Simulation summary

Q: What does r2SCAN give for Sr4Pt3P (Pmm2)?
A: The mean atomic volume is 26.8 Å³/atom.

Task: estimate the r²SCAN+rVV10 result for chalcopyrite AgInTe2 (001) with a γ-AgI (100) overlayer, coincidence cell 2 (remark: not checked against measurements).
Answer: VBO (AgI − AgInTe2) -0.24 eV and CBO (AgI − AgInTe2) 0.93 eV

Q: What does r2SCAN give for Y2PbS (No. 141)?
A: The B0 is 69 GPa.

Task: estimate the r²SCAN+rVV10 result for Rb2MgBr4 (No. 11).
Answer: Mg-site Vzz -0.33 ×10²¹ V/m², electric field gradient asymmetry η at the magnesium nucleus 0.03, magnitude of the Mg quadrupole coupling constant 1.60 MHz and highest Mg NQR frequency 0.479 MHz